{"compound": "niobium trisulfide-HP", "space_group": "P2_1/m", "system": "T = 600 K", "method": "r2SCAN+rVV10", "median free path (heat carriers) [nm]": 23, "median speed (heat carriers) [km/s]": 2.6, "median lifetime (heat carriers) [ps]": 7.4}
{"compound": "lithium strontium antimonide LiSrSb", "space_group": "Pnma", "system": "T = 600 K", "method": "r2SCAN+rVV10", "median free path (heat carriers) [nm]": 12, "median speed (heat carriers) [km/s]": 2.0, "median lifetime (heat carriers) [ps]": 6.0}